Computed values

CuPuGeTe3 (P2_1/m, #11) by r2SCAN+rVV10 => formation energy relative to the convex hull 72 meV atom⁻¹, E_coh 3.82 eV per atom, density 7.74 g/cm^3, SOC-corrected formation energy -0.560 eV per atom
Ba3YIr2O9 (P63/mmc) by DFT-r2SCAN => plasma energy 0.67 eV, rms band velocity at the Fermi level 1.01 ×10⁵ m/s, figure of merit ρ0λ 119 ×10⁻¹⁶ Ω m², minimum unscreened plasma frequency 0.65 eV, maximum plasma energy ħω_p 0.71 eV, figure of merit ρλ along the optimal transport axis 114 ×10⁻¹⁶ Ω m²
BaMoO4 (Pnma, #62) by DFT-HSE06 => electronic part of the relative permittivity (εel) 3.16, refraction index 1.78, birefringence magnitude 0.013, below-gap reflectance 0.078, optical polarizability 10.2 Å³ per formula unit
(010)-oriented FeP3O11 surface (C2/c, #15), terminated by O (out of PO3) over 2 O, 2 O (out of PO3), 2 P, a half-occupied layer of O, 2 O, PO (out of PO3), 2 O, 2 Fe, 2 O, 2 O, PO2 (out of PO3) and 2 P by r2SCAN+U => position of filled surface states above the valence band edge 1.49 eV, directionally averaged tensile surface stress -0.2 N/m
Hf5MnCo6 (Immm, #71) by DFT-r2SCAN => N(EF) with SOC 0.35 per eV per atom, SOC-corrected cohesive energy 5.49 eV per atom
CdIn2GeO6 (R3, #146) by DFT-r2SCAN (remark: doubtful) => mh* (harmonic average over directions) 2.011 mₑ
MgPd4Sb (C2/m, #12) by DFT-r2SCAN => unscreened plasma energy of the conduction electrons 5.65 eV, smallest principal value of unscreened ħω_p 4.85 eV, energy of the lowest-lying plasmon 12.90 eV, quasi-static Q_LSPR (−ε1/ε2) at 633 nm 0.49, αs (opaque sample) 34 %, fraction of daylight transmitted by a 10-nm-thick film 34 %
SrScOsO6 (P312, #149) by DFT-r2SCAN => Os spin moment magnitude (with SOC) 0.39 μ_B, net spin moment with SOC 0.92 μB per formula unit
NaGaSnO4 (I-4) by PET-OMAD-S (machine-learned potential) => elastic stiffness coefficient c44 18.56 GPa, νH 0.319, vL (polycrystal) 3.835 km s⁻¹, vt (polycrystal) 1.978 km s⁻¹, ΘD (elastic) 261.8 K
Mg3Be2O2N2 (R-3m) by GW (G0W0 from r2SCAN) => calculated band gap 6.29 eV
PdSnSe4 (C2/m, #12), recoil-free γ-ray resonance absorption by tin-119 by r2SCAN+rVV10 => Sn Mössbauer shift δ (w.r.t. CaSnO3 or SnO2) 1.51 mm/s, ΔEQ(Sn) 0.27 mm/s, principal EFG component Vzz at the Sn site -3.11 ×10²¹ V/m², EFG asymmetry parameter η at the Sn site 0.51
Ba2SrIrO6 (Fm-3m) by PBEsol+U => static εr 21.8
Co7NiSi16 (Fm-3m, #225) by DFT-r2SCAN => highest lattice vibrational frequency 405 1/cm, mean phonon frequency 296 1/cm, Debye temperature from the mean phonon frequency 567 K, largest phonon DOS gap 0 1/cm, zero-point vibrational energy (ZPVE) 55.0 meV atom⁻¹, specific isochoric heat capacity cv at T = 298 K 0.545 J g⁻¹ K⁻¹
TeSe (P1, #1), point defect Br_Se, Wyckoff position 1a at (0.5, 0.23, 0.68), chemical potentials most favourable to the defect by r2SCAN+rVV10 with HSE06 band edges (remark: further charges may be stable) => defect formation energy ΔHD,q (q = +1, EF = EV) 0.68 eV, defect formation energy ΔHD,q (q = 0, EF = EV) 1.41 eV
Cd3ZnSe3Te (Cm, #8), +1.5% [100] uniaxial strain by DFT-HSE06 => lowest zone-centre optic mode frequency (negative when imaginary) 33.69 1/cm
Cu6AuZn12 (R-3, #148) by DFT-r2SCAN => mean Bader charge on copper atoms -0.16 e, mean Bader charge on gold atoms -0.90 e, mean Bader charge on zinc atoms 0.16 e
In2(CN2)3 (R-3c, #167) by DFT-r2SCAN => density 3.75 g/cm^3, formation energy with respect to competing phases -2 meV atom⁻¹, E_coh 5.17 eV per atom
YCu12 (I4/mmm, #139) by DFT-r2SCAN => unscreened plasma energy of the conduction electrons 5.17 eV, smallest principal value of unscreened ħω_p 4.16 eV, energy of the lowest-lying plasmon 11.29 eV, quasi-static Q_LSPR (−ε1/ε2) at 633 nm 0.90, αs (opaque sample) 26 %, fraction of daylight transmitted by a 10-nm-thick film 31 %
Mg2Pt3O8 (C2/m, #12), small electron polaron by DFT-r2SCAN => energy gain of the trapped state over the delocalized state 0.55 eV, trap level below the conduction band edge 1.51 eV, energy cost of the lattice distortion 0.96 eV
Ni3Sn-type LaAl3 by DFT-r2SCAN => a-axis resistivity at room temperature 42 micro-ohm cm, ρ (I ∥ c) at room temperature 14 micro-ohm cm
Sb2SSe2 (R3m, #160) by HSE06+D3 => atomic volume 26.2 Å^3/atom
hexagonal CaH2, starting from the Cmcm structure by DFT-PBEsol => ΔEf -0.58 eV per atom; vs experiment: CaH2 (Pnma): formation enthalpy -192.5 kJ/mol, or -0.665 eV/atom (298 K)
Sr2Pt4SbAs3 (P-4m2, #115) by DFT-r2SCAN => partial DOS of Sr 4d states at EF per eV and Sr atom 0.37, partial DOS of Pt 5d states at EF per eV and Pt atom 0.45, partial DOS of Sb 5s states at EF per eV and Sb atom 0.088, partial DOS of Sb 5p states at EF per eV and Sb atom 0.35, partial DOS of As 4s states at EF per eV and As atom 0.065, partial DOS of As 4p states at EF per eV and As atom 0.53
MoCrRh6 (P4/mmm, #123) by DFT-r2SCAN => shear modulus 161 GPa, elastic modulus 400 GPa, Poisson ratio 0.25, density 11.5 g/cm^3, bulk modulus (K) 262 GPa, elastic anisotropy index Aᵁ 0.34